We ran r2SCAN on CaMgPt₄ (F4̄3m) (on the lattice of CaMgNi4) and found that its average DOS within approximately ±0.2 eV of the Fermi level is 0.657 states/eV per atom. We ran MACE-MPA-0 (machine-learned potential) on BaAl₂ZrO₆ (P2₁/c) and found that its B0 is 114 GPa.